Simulation summary

## tetragonal Cd3Mn2O7 (space group I4/mmm)
PBE+U results
unit cell volume (Z = 2): 275.0 Å³

## TiGe (space group P4/nmm)
GGA-PBEsol results
unit cell volume (4 atoms): 63.71 Å³
volume per atom: 15.93 Å³

## trigonal AgAs2Br (space group P3m1)
r2SCAN+rVV10 results
unit cell volume (Z = 1): 97.56 Å³

## tetragonal PaRu2OsB (space group P4/mmm)
r²SCAN results
unit cell volume (Z = 1): 73.35 Å³
volume per atom: 14.67 Å³

## rhombohedral RbPrSe2 (space group R-3m)
r2SCAN+rVV10 results
unit cell volume (hexagonal axes, Z = 3): 394.1 Å³

## tetragonal PF4I (space group P4/nmm)
PBE+D3(BJ) results
unit cell volume (Z = 2): 244.7 Å³
volume per atom: 20.39 Å³

## rhombohedral Hf3Cr2N5 (space group R-3m)
MACE-MPA-0 (machine-learned potential) results
unit cell volume (hexagonal axes): 309.5 Å³
number of formula units Z: 3
volume per atom: 10.32 Å³

## hexagonal Mn2Fe3Ge (space group P63/mmc)
PET-OMat-S (machine-learned potential) results
unit cell volume (Z = 2): 154.4 Å³

## trigonal Nb3Ru2Mo4 (space group P-3m1)
HSE results
unit cell volume (9 atoms): 140.5 Å³

## SrAu2 (space group Imma)
r²SCAN results
unit cell volume: 296.5 Å³
number of formula units Z: 4

## monoclinic BaCa4Te3Se2 (space group Cm)
r²SCAN results
unit cell volume (20 atoms): 640.9 Å³
volume per atom: 32.05 Å³

## Co2NiSi6 (space group P-3m1)
GFN1-xTB (tight binding) results
unit cell volume: 126.0 Å³
number of atoms in the cell: 9